First-principles data

Within r2SCAN+rVV10, Sb2SiTe4 (R-3m, #166) is found to have a heat of formation of 0.0 eV atom⁻¹.